We ran DFT-r2SCAN on CuCdAlS3 [Cm] (remark: signs depend on the cell's orientation) and found that its electro-optical coefficient r11 is -2.39 pm/V, its electro-optical coefficient r33 is 2.38 pm/V, its electro-optical coefficient r23 is 2.05 pm/V, its electro-optical coefficient r42 is 1.45 pm/V, its electro-optical coefficient r31 is 1.00 pm/V and its electro-optical coefficient r13 is -0.81 pm/V.
We ran r2SCAN and r2SCAN+rVV10 on La5GaSe8 [I-4] (remark: signs depend on the cell's orientation) and found that its electro-optical coefficient r63 is -1.11 pm/V, its electro-optical coefficient r13 is 0.87 pm/V, its electro-optical coefficient r41 is -0.41 pm/V and its electro-optical coefficient r51 is 0.05 pm/V.
We ran DFT-r2SCAN on α-ZrW2O8 (remark: signs depend on the cell's orientation) and found that its electro-optical coefficient r41 is -0.49 pm/V.
We ran r2SCAN and r2SCAN+rVV10 on CuBe2GaTe4 [I-42m] (remark: signs depend on the cell's orientation) and found that its electro-optical coefficient r63 is -2.07 pm/V and its electro-optical coefficient r41 is -1.98 pm/V.
When AlSbO4 [I41md] is calculated with DFT-r2SCAN (remark: signs depend on the cell's orientation), the electro-optical coefficient r13 is 0.29 pm/V, the electro-optical coefficient r51 is -0.17 pm/V and the electro-optical coefficient r33 is 0.08 pm/V.
When GaVO4 [Pnc2] is calculated with DFT-r2SCAN (remark: signs depend on the cell's orientation), the electro-optical coefficient r42 is 11.9 pm/V, the electro-optical coefficient r33 is 8.73 pm/V, the electro-optical coefficient r51 is 5.51 pm/V, the electro-optical coefficient r23 is 5.01 pm/V and the electro-optical coefficient r13 is 3.69 pm/V.
When InNbB2O6 [Pmn21] is calculated with DFT-r2SCAN (remark: signs depend on the cell's orientation), the electro-optical coefficient r51 is -12.5 pm/V, the electro-optical coefficient r33 is -4.74 pm/V, the electro-optical coefficient r42 is -1.68 pm/V, the electro-optical coefficient r23 is 1.15 pm/V and the electro-optical coefficient r13 is -0.68 pm/V.
When InGeAsS [P3m1] is calculated with r2SCAN and r2SCAN+rVV10 (remark: signs depend on the cell's orientation), the electro-optical coefficient r33 is -6.52 pm/V, the electro-optical coefficient r51 is -2.44 pm/V, the electro-optical coefficient r13 is -2.34 pm/V and the electro-optical coefficient r22 is -1.59 pm/V.
When Ca2La2MgTi3O12 [P1] is calculated with DFT-r2SCAN (remark: signs depend on the cell's orientation), the electro-optical coefficient r11 is 48.9 pm/V, the electro-optical coefficient r12 is -21.4 pm/V, the electro-optical coefficient r22 is 16.0 pm/V, the electro-optical coefficient r62 is 10.5 pm/V, the electro-optical coefficient r31 is 10.2 pm/V and the electro-optical coefficient r42 is 4.54 pm/V.
When Cu4Ga3AlSe8 [P1] is calculated with DFT-r2SCAN (remark: signs depend on the cell's orientation), the electro-optical coefficient r23 is 0.08 pm/V, the electro-optical coefficient r51 is 0.07 pm/V, the electro-optical coefficient r13 is 0.06 pm/V, the electro-optical coefficient r32 is 0.04 pm/V, the electro-optical coefficient r43 is 0.04 pm/V and the electro-optical coefficient r11 is 0.04 pm/V.
When KAg2PS4 [I-42m] is calculated with DFT-r2SCAN (remark: signs depend on the cell's orientation), the electro-optical coefficient r41 is 4.47 pm/V and the electro-optical coefficient r63 is 3.77 pm/V.
When Zr3O3N2 [Cm] is calculated with DFT-r2SCAN (remark: signs depend on the cell's orientation), the electro-optical coefficient r42 is 0.71 pm/V, the electro-optical coefficient r51 is 0.36 pm/V, the electro-optical coefficient r13 is 0.29 pm/V and the electro-optical coefficient r33 is -0.04 pm/V.
When LiMgAlF6 [P321] is calculated with DFT-r2SCAN (remark: signs depend on the cell's orientation), the electro-optical coefficient r41 is -0.08 pm/V and the electro-optical coefficient r11 is 0.01 pm/V.
We ran r2SCAN and r2SCAN+rVV10 on CdSb2 [Pna21] (remark: signs depend on the cell's orientation) and found that its electro-optical coefficient r42 is 2.48 pm/V, its electro-optical coefficient r13 is -1.96 pm/V, its electro-optical coefficient r51 is -1.94 pm/V, its electro-optical coefficient r33 is 1.68 pm/V and its electro-optical coefficient r23 is 1.43 pm/V.
We ran r2SCAN and r2SCAN+rVV10 on TeSe2 [P21] (remark: signs depend on the cell's orientation) and found that its electro-optical coefficient r22 is 29.7 pm/V, its electro-optical coefficient r32 is -6.67 pm/V, its electro-optical coefficient r12 is 6.41 pm/V, its electro-optical coefficient r52 is 6.38 pm/V, its electro-optical coefficient r61 is 4.98 pm/V and its electro-optical coefficient r41 is 4.21 pm/V.
When Cu3NbSe2S2 [Cmm2] is calculated with DFT-r2SCAN (remark: signs depend on the cell's orientation), the electro-optical coefficient r51 is -0.94 pm/V, the electro-optical coefficient r13 is -0.80 pm/V, the electro-optical coefficient r23 is 0.75 pm/V, the electro-optical coefficient r42 is 0.69 pm/V and the electro-optical coefficient r33 is 0.63 pm/V.